* BaSrGe (space group Pnma): DFT (r2SCAN) isochoric heat capacity (50 K) 44.1 J/(mol K), isochoric heat capacity (100 K) 64.2 J/(mol K), isochoric heat capacity (200 K) 72.0 J/(mol K), isochoric heat capacity (298 K) 73.5 J/(mol K), isochoric heat capacity (600 K) 74.4 J/(mol K), isochoric heat capacity (1000 K) 74.7 J/(mol K)
* Pd5ZnSe (space group P4/mmm, #123): DFT (r2SCAN) isochoric heat capacity (50 K) 63.7 J/(mol K), isochoric heat capacity (100 K) 126.0 J/(mol K), isochoric heat capacity (200 K) 159.6 J/(mol K), isochoric heat capacity (298 K) 167.3 J/(mol K), isochoric heat capacity (600 K) 172.9 J/(mol K), isochoric heat capacity (1000 K) 174.3 J/(mol K)
* Ba2BiFeS5 (space group Pnma, #62): r2SCAN+rVV10 isochoric heat capacity (50 K) 77.4 J/(mol K), isochoric heat capacity (100 K) 144.0 J/(mol K), isochoric heat capacity (200 K) 194.4 J/(mol K), isochoric heat capacity (298 K) 209.7 J/(mol K), isochoric heat capacity (600 K) 220.5 J/(mol K), isochoric heat capacity (1000 K) 223.2 J/(mol K)
* Ba(ClO3)2·H2O (space group C2/c, #15): DFT (r2SCAN) isochoric heat capacity (50 K) 61 J/(mol K), isochoric heat capacity (100 K) 115 J/(mol K), isochoric heat capacity (200 K) 167 J/(mol K), isochoric heat capacity (298 K) 200 J/(mol K), isochoric heat capacity (600 K) 250 J/(mol K), isochoric heat capacity (1000 K) 271 J/(mol K); vs experiment: heat capacity = 51 cal/(mol K) for Ba(ClO3)2(H2O)1 (289 to 320 K, mean over range)
* ZnPdScO4 (space group C2/c, #15): DFT (r2SCAN) isochoric heat capacity (50 K) 17.5 J/(mol K), isochoric heat capacity (100 K) 52.5 J/(mol K), isochoric heat capacity (200 K) 108.5 J/(mol K), isochoric heat capacity (298 K) 136.5 J/(mol K), isochoric heat capacity (600 K) 163.8 J/(mol K), isochoric heat capacity (1000 K) 170.1 J/(mol K)
* Cs3W2Cl9 (space group P63/mmc, #194): r2SCAN+U+rVV10 isochoric heat capacity (50 K) 148 J/(mol K), isochoric heat capacity (100 K) 244 J/(mol K), isochoric heat capacity (200 K) 312 J/(mol K), isochoric heat capacity (298 K) 330 J/(mol K), isochoric heat capacity (600 K) 344 J/(mol K), isochoric heat capacity (1000 K) 347 J/(mol K)
* tetragonal diruthenium trisilicide (Ru2Si3) (space group P-4c2, #116): DFT (r2SCAN) isochoric heat capacity (50 K) 16.0 J/(mol K), isochoric heat capacity (100 K) 49.5 J/(mol K), isochoric heat capacity (200 K) 90.5 J/(mol K), isochoric heat capacity (298 K) 106.5 J/(mol K), isochoric heat capacity (600 K) 119.5 J/(mol K), isochoric heat capacity (1000 K) 123.0 J/(mol K)
* HgP2 (space group R3m, #160): r2SCAN+rVV10 isochoric heat capacity (50 K) 30.3 J/(mol K), isochoric heat capacity (100 K) 43.5 J/(mol K), isochoric heat capacity (200 K) 59.4 J/(mol K), isochoric heat capacity (298 K) 66.6 J/(mol K), isochoric heat capacity (600 K) 72.6 J/(mol K), isochoric heat capacity (1000 K) 74.1 J/(mol K)